Simulation summary

Task: estimate the r2SCAN+rVV10 result for tetragonal cadmium zinc beryllium sulfide (Cd3ZnBe2S6) in #122.
Answer: cell volume V (48 atoms) 953.3 Å³ and volume per atom 19.86 Å³

Task: estimate the r2SCAN+SOC result for Hf2S in P-3m1.
Answer: volume of the conventional unit cell 57.77 Å³, number of atoms in the cell 3 and volume per atom 19.26 Å³

Task: estimate the DFT-PBEsol result for tetragonal Cd5S4Se in #82.
Answer: volume of the unit cell 506.8 Å³, number of formula units Z 2 and volume per atom 25.34 Å³

Task: estimate the CHGNet 0.3.0 (machine-learned potential) result for rhombohedral AlBAs2 in #160.
Answer: unit cell volume (hexagonal axes, 12 atoms) 217.2 Å³

Q: What does PET-OMAD-S+D3(BJ) (machine-learned potential) give for monoclinic scandium indium gallium nitride (Sc2InGaN4) in #12?
A: The cell volume is 173.4 Å³ and the number of formula units Z is 2.

Task: estimate the LAK result for orthorhombic Ru2PtNi intermetallic in #65.
Answer: unit cell volume (8 atoms) 111.5 Å³ and volume per atom 13.93 Å³

Q: What does revPBE+D3 give for isoferroplatinum (FePt3)?
A: The conventional cell volume is 56.92 Å³ and the number of atoms in the cell is 4.

Task: estimate the PET-OMat-S (machine-learned potential) result for Au2InSn7 in P1.
Answer: volume of the conventional unit cell 263.0 Å³, number of atoms in the cell 10 and volume per atom 26.30 Å³

Q: What does hybrid DFT (HSE06) give for orthorhombic Ga2Al2AsP2Sb in #35?
A: The unit cell volume is 369.2 Å³ and the number of atoms in the cell is 16.

Q: What does DFT-PBEsol give for orthorhombic rubidium potassium carbide (RbKC2) in #62?
A: The unit cell volume is 394.1 Å³, the number of formula units Z is 4 and the volume per atom is 24.63 Å³.

Q: What does DFT-PBE give for rhombohedral rubidium platinum sulfide (RbPt2S3) in #166?
A: The unit cell volume (hexagonal axes, Z = 6) is 913.3 Å³ and the volume per atom is 25.37 Å³.

Task: estimate the hybrid DFT (HSE06) result for LiNbO3-type ZnTiO3 in R3c.
Answer: unit cell volume (hexagonal axes, Z = 6) 307.9 Å³

Task: estimate the DFT (r2SCAN) result for Ruddlesden-Popper Sr3Cr2O7.
Answer: unit cell volume (Z = 2) 291.1 Å³

Task: estimate the DFT (r2SCAN) result for triclinic cobalt zinc boride (CoZnB) in #2.
Answer: unit cell volume 787.0 Å³ and number of atoms in the cell 78

Q: What does DFT-PBE give for alpha-nickel(II) sulfide in #194?
A: The unit cell volume is 53.50 Å³ and the number of formula units Z is 2.

Task: estimate the rev-vdW-DF2 result for tetragonal LaIr2In2 intermetallic in #139.
Answer: conventional cell volume (10 atoms) 224.5 Å³ and volume per atom 22.45 Å³

Q: What does DFT-PBEsol give for monoclinic gadolinium manganese oxide (Gd2Mn2O7) in #12?
A: The unit-cell volume (Z = 2) is 317.1 Å³.

Q: What does DFT-PBE give for rhombohedral Li2ClI in #166?
A: The unit cell volume (hexagonal axes) is 266.2 Å³ and the number of formula units Z is 3.

Task: estimate the PBE+U result for tetragonal CsRbCu2Hf2N4 in #121.
Answer: cell volume V 387.2 Å³, number of atoms in the cell 20 and volume per atom 19.36 Å³

Q: What does DFT (r2SCAN) give for hexagonal close-packed zirconium?
A: The cell volume V is 47.00 Å³ and the number of atoms in the cell is 2.

Q: What does r2SCAN+SOC give for hexagonal MoPdGa intermetallic in #187?
A: The unit cell volume is 44.83 Å³ and the number of formula units Z is 1.

Q: What does r2SCANh give for orthorhombic zinc tin nitride in #33?
A: The conventional cell volume (Z = 4) is 213.9 Å³.

Q: What does r2SCAN+rVV10 give for Cd3ZnTe4 in P-43m?
A: The unit cell volume (8 atoms) is 263.0 Å³.

Task: estimate the r2SCAN+rVV10 result for hexagonal Sc2CSe in #194.
Answer: cell volume 129.9 Å³ and number of atoms in the cell 8